Calculated properties

Within r2SCAN+U, Mn3CrP6Te2O24 (P1) is found to have a 24 component of the elastic stiffness tensor in Voigt notation of 2.2 GPa, a 25 component of the elastic stiffness tensor in Voigt notation of -2.3 GPa, a 26 component of the elastic stiffness tensor in Voigt notation of -5.0 GPa, a 34 component of the elastic stiffness tensor in Voigt notation of 5.5 GPa, a 35 component of the elastic stiffness tensor in Voigt notation of -10.1 GPa and a 36 component of the elastic stiffness tensor in Voigt notation of -3.3 GPa.

Within r2SCAN+U+rVV10, Co(N2H5)2(SO4)2 (P-1, no. 2) is found to have a 44 component of the elastic stiffness tensor in Voigt notation of 11.2 GPa, a 55 component of the elastic stiffness tensor in Voigt notation of 19.9 GPa, a 66 component of the elastic stiffness tensor in Voigt notation of 36.5 GPa, a 14 component of the elastic stiffness tensor in Voigt notation of -1.8 GPa, a 15 component of the elastic stiffness tensor in Voigt notation of 1.3 GPa and a 16 component of the elastic stiffness tensor in Voigt notation of -10.9 GPa.

Within r2SCAN+rVV10, La4CN (P2/m) is found to have a 44 component of the elastic stiffness tensor in Voigt notation of 2.6 GPa, a 55 component of the elastic stiffness tensor in Voigt notation of 4.0 GPa, a 66 component of the elastic stiffness tensor in Voigt notation of 30.4 GPa, a 15 component of the elastic stiffness tensor in Voigt notation of -1.3 GPa, a 25 component of the elastic stiffness tensor in Voigt notation of -2.9 GPa and a 35 component of the elastic stiffness tensor in Voigt notation of -1.4 GPa.

O3-potassium chromium disulfide was studied in r2SCAN meta-GGA, where its 11 component of the elastic stiffness tensor in Voigt notation equals 125 GPa, its 12 component of the elastic stiffness tensor in Voigt notation equals 31.3 GPa, its 13 component of the elastic stiffness tensor in Voigt notation equals 33.0 GPa, its 33 component of the elastic stiffness tensor in Voigt notation equals 108 GPa, its 44 component of the elastic stiffness tensor in Voigt notation equals 37.6 GPa and its 14 component of the elastic stiffness tensor in Voigt notation equals 15.3 GPa.

Within r2SCAN meta-GGA, BaCrSeO6 (C2, no. 5) is found to have a 44 component of the elastic stiffness tensor in Voigt notation of 36.0 GPa, a 55 component of the elastic stiffness tensor in Voigt notation of 39.8 GPa, a 66 component of the elastic stiffness tensor in Voigt notation of 42.0 GPa, a 15 component of the elastic stiffness tensor in Voigt notation of 19.7 GPa, a 25 component of the elastic stiffness tensor in Voigt notation of -19.2 GPa and a 35 component of the elastic stiffness tensor in Voigt notation of 2.7 GPa.

Mg6Si2N (Fm-3m, no. 225) was studied in r2SCAN meta-GGA, where its 11 component of the elastic stiffness tensor in Voigt notation equals 114 GPa, its 12 component of the elastic stiffness tensor in Voigt notation equals 45.7 GPa and its 44 component of the elastic stiffness tensor in Voigt notation equals 55.9 GPa.

PtInGe (R-3m, no. 166) was studied in r2SCAN meta-GGA, where its 11 component of the elastic stiffness tensor in Voigt notation equals 151 GPa, its 12 component of the elastic stiffness tensor in Voigt notation equals 97.2 GPa, its 13 component of the elastic stiffness tensor in Voigt notation equals 96.8 GPa, its 33 component of the elastic stiffness tensor in Voigt notation equals 145 GPa, its 44 component of the elastic stiffness tensor in Voigt notation equals 22.7 GPa and its 14 component of the elastic stiffness tensor in Voigt notation equals -1.7 GPa.

Within r2SCAN meta-GGA, FeGeSi30 (P1, no. 1) is found to have a 11 component of the elastic stiffness tensor in Voigt notation of 170 GPa, a 12 component of the elastic stiffness tensor in Voigt notation of 57.6 GPa, a 13 component of the elastic stiffness tensor in Voigt notation of 59.8 GPa, a 22 component of the elastic stiffness tensor in Voigt notation of 190 GPa, a 23 component of the elastic stiffness tensor in Voigt notation of 39.7 GPa and a 33 component of the elastic stiffness tensor in Voigt notation of 188 GPa.

BaYAg2 (P4/mmm, no. 123) was studied in r2SCAN meta-GGA, where its 11 component of the elastic stiffness tensor in Voigt notation equals 60.4 GPa, its 12 component of the elastic stiffness tensor in Voigt notation equals 34.0 GPa, its 13 component of the elastic stiffness tensor in Voigt notation equals 28.7 GPa, its 33 component of the elastic stiffness tensor in Voigt notation equals 71.8 GPa, its 44 component of the elastic stiffness tensor in Voigt notation equals 14.5 GPa and its 66 component of the elastic stiffness tensor in Voigt notation equals 25.2 GPa.

Within r2SCAN meta-GGA, NiPt (R-3m) is found to have a 11 component of the elastic stiffness tensor in Voigt notation of 389 GPa, a 13 component of the elastic stiffness tensor in Voigt notation of 133 GPa, a 33 component of the elastic stiffness tensor in Voigt notation of 370 GPa, a 44 component of the elastic stiffness tensor in Voigt notation of 93.0 GPa and a 14 component of the elastic stiffness tensor in Voigt notation of -31.7 GPa.

ScFe4Al (F-43m) was studied in r2SCAN meta-GGA, where its 11 component of the elastic stiffness tensor in Voigt notation equals 153 GPa, its 12 component of the elastic stiffness tensor in Voigt notation equals 76.7 GPa and its 44 component of the elastic stiffness tensor in Voigt notation equals 83.6 GPa.

Within r2SCAN+U, Rb3VF6 (C2/m, no. 12) is found to have a 11 component of the elastic stiffness tensor in Voigt notation of 58.6 GPa, a 12 component of the elastic stiffness tensor in Voigt notation of 18.7 GPa, a 13 component of the elastic stiffness tensor in Voigt notation of 30.2 GPa, a 22 component of the elastic stiffness tensor in Voigt notation of 52.8 GPa, a 23 component of the elastic stiffness tensor in Voigt notation of 35.8 GPa and a 33 component of the elastic stiffness tensor in Voigt notation of 56.9 GPa.

Within r2SCAN+rVV10, KLaSiSe4 (P2_1, no. 4) is found to have a 44 component of the elastic stiffness tensor in Voigt notation of 10.7 GPa, a 55 component of the elastic stiffness tensor in Voigt notation of 13.8 GPa, a 66 component of the elastic stiffness tensor in Voigt notation of 12.8 GPa, a 15 component of the elastic stiffness tensor in Voigt notation of -9.4 GPa, a 25 component of the elastic stiffness tensor in Voigt notation of 1.0 GPa and a 35 component of the elastic stiffness tensor in Voigt notation of 1.9 GPa.

C14 Laves phase ErTc2 was studied in r2SCAN meta-GGA, where its 11 component of the elastic stiffness tensor in Voigt notation equals 205 GPa, its 12 component of the elastic stiffness tensor in Voigt notation equals 193 GPa, its 13 component of the elastic stiffness tensor in Voigt notation equals 150 GPa, its 33 component of the elastic stiffness tensor in Voigt notation equals 249 GPa and its 44 component of the elastic stiffness tensor in Voigt notation equals 9.6 GPa.

Cs2RbSb2Br9 (P-3m1, no. 164) was studied in r2SCAN+rVV10, where its 11 component of the elastic stiffness tensor in Voigt notation equals 25.5 GPa, its 12 component of the elastic stiffness tensor in Voigt notation equals 10.5 GPa, its 13 component of the elastic stiffness tensor in Voigt notation equals 10.0 GPa, its 33 component of the elastic stiffness tensor in Voigt notation equals 30.5 GPa, its 44 component of the elastic stiffness tensor in Voigt notation equals 8.6 GPa and its 14 component of the elastic stiffness tensor in Voigt notation equals 0.4 GPa.

PdPt5P (P4/mmm, no. 123) was studied in r2SCAN meta-GGA, where its 11 component of the elastic stiffness tensor in Voigt notation equals 289 GPa, its 12 component of the elastic stiffness tensor in Voigt notation equals 256 GPa, its 13 component of the elastic stiffness tensor in Voigt notation equals 181 GPa, its 33 component of the elastic stiffness tensor in Voigt notation equals 326 GPa, its 44 component of the elastic stiffness tensor in Voigt notation equals 46.1 GPa and its 66 component of the elastic stiffness tensor in Voigt notation equals 127 GPa.

MnNbO3 (P-1, no. 2) was studied in r2SCAN+U, where its 11 component of the elastic stiffness tensor in Voigt notation equals 270 GPa, its 12 component of the elastic stiffness tensor in Voigt notation equals 141 GPa, its 13 component of the elastic stiffness tensor in Voigt notation equals 96.8 GPa, its 22 component of the elastic stiffness tensor in Voigt notation equals 300 GPa, its 23 component of the elastic stiffness tensor in Voigt notation equals 112 GPa and its 33 component of the elastic stiffness tensor in Voigt notation equals 231 GPa.

K3Gd(BH4)6 (P2_1/c, no. 14) was studied in r2SCAN meta-GGA, where its 11 component of the elastic stiffness tensor in Voigt notation equals 19.0 GPa, its 12 component of the elastic stiffness tensor in Voigt notation equals 11.0 GPa, its 13 component of the elastic stiffness tensor in Voigt notation equals 10.3 GPa, its 22 component of the elastic stiffness tensor in Voigt notation equals 26.5 GPa, its 23 component of the elastic stiffness tensor in Voigt notation equals 7.6 GPa and its 33 component of the elastic stiffness tensor in Voigt notation equals 20.9 GPa.

Ca8Pt2In (C2/m, no. 12) was studied in r2SCAN meta-GGA, where its 11 component of the elastic stiffness tensor in Voigt notation equals 60.2 GPa, its 12 component of the elastic stiffness tensor in Voigt notation equals 19.5 GPa, its 13 component of the elastic stiffness tensor in Voigt notation equals 21.5 GPa, its 22 component of the elastic stiffness tensor in Voigt notation equals 71.1 GPa, its 23 component of the elastic stiffness tensor in Voigt notation equals 16.6 GPa and its 33 component of the elastic stiffness tensor in Voigt notation equals 52.5 GPa.

Within r2SCAN meta-GGA, SrCu2(SeO3)2Cl2 (P2_1, no. 4) is found to have a 44 component of the elastic stiffness tensor in Voigt notation of 38.3 GPa, a 55 component of the elastic stiffness tensor in Voigt notation of 19.6 GPa, a 66 component of the elastic stiffness tensor in Voigt notation of 22.4 GPa, a 15 component of the elastic stiffness tensor in Voigt notation of -0.9 GPa, a 25 component of the elastic stiffness tensor in Voigt notation of 1.2 GPa and a 35 component of the elastic stiffness tensor in Voigt notation of -1.1 GPa.

Within r2SCAN meta-GGA, Sr2Rh3Sn (R-3m, no. 166) is found to have a 11 component of the elastic stiffness tensor in Voigt notation of 159 GPa, a 12 component of the elastic stiffness tensor in Voigt notation of 56.2 GPa, a 13 component of the elastic stiffness tensor in Voigt notation of 72.9 GPa, a 33 component of the elastic stiffness tensor in Voigt notation of 185 GPa, a 44 component of the elastic stiffness tensor in Voigt notation of 34.7 GPa and a 14 component of the elastic stiffness tensor in Voigt notation of 8.6 GPa.

Within r2SCAN meta-GGA, Sc2Cr4Si5 (Ibam, no. 72) is found to have a 44 component of the elastic stiffness tensor in Voigt notation of 107 GPa, a 55 component of the elastic stiffness tensor in Voigt notation of 78.0 GPa and a 66 component of the elastic stiffness tensor in Voigt notation of 121 GPa.

Sn2GeSi (I-42d, no. 122) was studied in r2SCAN meta-GGA, where its 11 component of the elastic stiffness tensor in Voigt notation equals 96.9 GPa, its 12 component of the elastic stiffness tensor in Voigt notation equals 40.1 GPa, its 13 component of the elastic stiffness tensor in Voigt notation equals 40.3 GPa, its 33 component of the elastic stiffness tensor in Voigt notation equals 96.9 GPa, its 44 component of the elastic stiffness tensor in Voigt notation equals 49.0 GPa and its 66 component of the elastic stiffness tensor in Voigt notation equals 48.9 GPa.

Within r2SCAN meta-GGA, Ca3Pd (Pnma, no. 62) is found to have a 11 component of the elastic stiffness tensor in Voigt notation of 56.0 GPa, a 12 component of the elastic stiffness tensor in Voigt notation of 23.4 GPa, a 13 component of the elastic stiffness tensor in Voigt notation of 24.2 GPa, a 22 component of the elastic stiffness tensor in Voigt notation of 39.9 GPa, a 23 component of the elastic stiffness tensor in Voigt notation of 14.7 GPa and a 33 component of the elastic stiffness tensor in Voigt notation of 43.6 GPa.